DFT results

BEEF-vdW run on TbMnO3 (Pnma) finished: cell volume V = 236.2 Å³, number of atoms in the cell = 20
r2SCAN meta-GGA run on Mn₃Fe₂RuNi₃Ga₃ (Imm2) finished: cell volume V (24 atoms) = 289.0 Å³
PET-OMAD-S (machine-learned potential) run on KBC (P-6m2) finished: cell volume V (Z = 1) = 33.94 Å³
DFT (PBE) run on LiMnCoSb (F4̄3m) finished: cell volume V = 221.9 Å³, number of atoms in the cell = 16, volume per atom = 13.87 Å³